C12H7BrCl2O3S (space group P-1) by r2SCAN+rVV10 -> m_e* at 22° from [10−1] 6.2 m₀, m_e* at 18° from [1−11] 16 m₀, electron effective mass at 23° from the normal to the ac plane 21 m₀
LaAg(SeO4)2 (space group P-1) by r²SCAN -> electron effective mass at 27° from the normal to the bc plane 0.49 m₀, electron effective mass m_e* (30° off the b-axis) 0.52 m₀, conduction-band effective mass at 18° from the normal to the (001) plane 0.55 m₀